Simulation summary

Task: estimate the r2SCAN result for In3CuSc5 (P6_3/mcm).
Answer: density ρ 5.28 g/cm3